{"formula": "KTi2Ni3Sb3", "sg": "P3m1, no. 156", "xc": "r2SCAN meta-GGA", "volume of the conventional unit cell [Å³]": 187.7, "number of atoms in the cell": 9, "volume per atom [Å³]": 20.86}
{"formula": "cesium nitrate (CsNO3)", "sg": "Pmmn, no. 59", "xc": "DFT (PBEsol)", "unit cell volume [Å³]": 173.1, "number of formula units Z": 2}
{"formula": "CaAgZnSi2", "sg": "I-4m2, no. 119", "xc": "HSEsol", "conventional cell volume [Å³]": 180.9, "number of formula units Z": 2}
{"formula": "InGa2Al3As6", "sg": "Pm", "xc": "PET-MAD-S 1.6+D3(BJ) (machine-learned potential)", "cell volume V [Å³]": 280.6, "number of formula units Z": 1}
{"formula": "Ba2CoGa", "sg": "R3m, no. 160", "xc": "r2SCAN+rVV10", "conventional cell volume (hexagonal axes, Z = 3) [Å³]": 414.2}
{"formula": "LuNiPb", "sg": "P-62m, no. 189", "xc": "r2SCAN meta-GGA", "unit cell volume [Å³]": 178.3, "number of atoms in the cell": 9, "volume per atom [Å³]": 19.81}
{"formula": "Sc3FePd12", "sg": "P4/mmm", "xc": "r2SCAN meta-GGA", "cell volume V (16 atoms) [Å³]": 245.8, "volume per atom [Å³]": 15.36}
{"formula": "K2In3Ga3", "sg": "R3m, no. 160", "xc": "DFT (PBEsol)", "unit-cell volume (hexagonal axes) [Å³]": 595.5, "number of formula units Z": 3}
{"formula": "Ge2Si7Cl", "sg": "R-3m, no. 166", "xc": "r2SCAN+rVV10", "volume of the conventional unit cell (hexagonal axes) [Å³]": 1288, "number of atoms in the cell": 60, "volume per atom [Å³]": 21.46}
{"formula": "Hf2Ir2Co2InPb", "sg": "P-4m2, no. 115", "xc": "PET-OMat-S (machine-learned potential)", "volume of the unit cell [Å³]": 135.4, "number of formula units Z": 1}
{"formula": "Pb2I3Br", "sg": "P3m1, no. 156", "xc": "r2SCAN+rVV10", "unit cell volume [Å³]": 242.7, "number of formula units Z": 1, "volume per atom [Å³]": 40.45}
{"formula": "Sr2TeSeV4O16", "sg": "C2/m, no. 12", "xc": "MACE-MPA-0+D3(BJ) (machine-learned potential)", "conventional cell volume [Å³]": 737.5, "number of formula units Z": 2, "volume per atom [Å³]": 15.36}